Crystal, Symmetry, System, Theory, Result
MgO, Fm-3m, B on Mg's site next to Ga on Mg's site, HSE06, metastable transition level above valence band (+2/+1) 5.40 eV; metastable transition level below conduction band (+2/+1) 1.14 eV; metastable transition level above valence band (+1/0) 4.79 eV; metastable transition level below conduction band (+1/0) 1.76 eV; metastable transition level above valence band (0/-1) 5.99 eV; metastable transition level below conduction band (0/-1) 0.56 eV
Cd2InSbO6, R3, "+2.25% uniaxial strain along [0001], other dimensions held", HSE06, mean distance to the nearest neighbour 2.063 Å; shortest distance from Sb to its first shell of neighbours 1.991 Å; longest distance from Sb to its first shell of neighbours 2.020 Å
RbCrVCl₆, P-31c, (0001) plane strained biaxially by +1%, HSE06, volume 29 Å³/atom
TiTaIn₂, P4/mmm, -, r2SCAN, log moment slope with log volume 4.83; hydrostatic bulk modulus 116 GPa